Simulation summary

Within r2SCAN+rVV10 with HSE06 band edges, the F<sub>O</sub> defect in C<sub>2</sub>H<sub>10</sub>As<sub>2</sub>N<sub>2</sub>O<sub>4</sub> [C2/c, No. 15] (site 8f at 0.16 0.5 0.52, in equilibrium with the phases into which the crystal would decompose) is found to have a formation energy (charge +1, Fermi level at VBM) of -0.95 eV, a formation energy (charge 0, Fermi level at VBM) of 1.43 eV and a formation energy (charge -1, Fermi level at VBM) of 4.83 eV.
Within DFT-r2SCAN, YCoSi [Pnma, No. 62] is found to have a mean local plus induced spin moment per Co atom of 0.82 μB.
Within DFT-HSE06, the Au<sub>Al</sub> defect in w-AlN is found to have a luminescence band width at 300 K for capture of an electron by the defect with charge -1 of 0.56 eV.
Within r2SCAN+rVV10, Rb<sub>2</sub>ZrTe<sub>3</sub> [P2<sub>1</sub>/c, No. 14] is found to have a B/G of 2.45, a speed of sound (longitudinal) of 2.32 km s⁻¹, a v<sub>t</sub> of 1.19 km s⁻¹, a v<sub>m</sub> of 1.34 km s⁻¹, a Debye temp. of 118 K and a minimum lattice thermal conductivity κ<sub>min</sub> of 0.23 W/(m K).
TiPd<sub>8</sub>Zn<sub>2</sub> [C2/m, No. 12] was studied in DFT-r2SCAN, where its Drude plasma energy ħΩ_p equals 3.04 eV, its Fermi velocity v<sub>F</sub> (rms) equals 2.95 ×10⁵ m/s, its ρλ equals 18.9 ×10⁻¹⁶ Ω m², its ω<sub>p</sub>,min equals 2.42 eV, its maximum plasma frequency equals 3.58 eV and its resistivity × MFP along the best axis equals 15.3 ×10⁻¹⁶ Ω m².
Within DFT-r2SCAN, Ta<sub>2</sub>NbMo<sub>3</sub> [P4/mmm, No. 123] is found to have an optical dielectric constant (real part, 633 nm) of -3.3 and an imaginary part of the dielectric function at 633 nm of 17.
Within GFN1-xTB (tight binding), B8 AlAs (-1% uniaxial strain along [0001]) (remark: doubtful: it relaxed to a cell whose proportions differ from the given one's by over 8%) is found to have a minimum optical phonon frequency ω<sub>min</sub> at the Γ point (imaginary modes negative) of 122.6 cm^-1.
Ca<sub>2</sub>Ni<sub>7</sub>GaP<sub>3</sub> [I-4m2, No. 119] was studied in DFT-r2SCAN, where its reflectivity at 450 nm equals 47 %, its reflectivity at 550 nm equals 53 %, its reflectivity at 633 nm equals 54 % and its reflectivity at 650 nm equals 56 %.
Pd<sub>4</sub>CuGaP [P4/mmm, No. 123] was studied in DFT-r2SCAN, where its enthalpy of formation equals -0.5 eV atom⁻¹.
wolframite-type NiMoO<sub>4</sub> was studied in DFT-r2SCAN (remark: not the ground state), where its minimum optical phonon frequency ω<sub>min</sub> at the Γ point (imaginary modes negative) equals 107.5 cm^-1.
Within r2SCAN+rVV10, Cs<sub>2</sub>SiBr<sub>6</sub> [Fm-3m, No. 225] is found to have an energy separation between the two highest valence bands of 0.00 eV.
Within DFT-r2SCAN, Zn<sub>3</sub>GaN<sub>3</sub> [P2<sub>1</sub>/m, No. 11] is found to have an average volume per atom of 12 Å³ per atom.